Within r²SCAN+U, Sr$_{2}$FeTeO$_{6}$ (P$\bar{1}$) is found to have a principal EFG component V$_{zz}$ at the Te site of 5.19 ×10²¹ V/m² and a Te quadrupolar asymmetry parameter η$_{Q}$ of 0.06.
BaAu2S2 (I41/amd) was studied in r²SCAN + SOC, where its intrinsic conductivity per unit relaxation time (σ/τ) at T = 900 K equals 0.00023 ×10¹⁸ per Ω m s.
NiInAtO$_{6}$ (P4$_{2}$nm) was studied in r²SCAN+U, where its Ni spin moment magnitude (with SOC) equals 1.67 μ_B.
Within r²SCAN+rVV10, MgH4S2Cl2 (C2/m) is found to have an n-type DOS effective mass of 0.40 m0, an effective conduction band density of states (300 K) of 6.3e+18 cm⁻³, an energy distance from the lowest conduction band to the next of 0.54 eV, a hole effective mass m$_{p}$* of 1.2 m0, a density of states effective mass of holes of 1.6 m0 and a valence band effective density of states N$_{v}$ at room temperature of 5.3e+19 cm⁻³.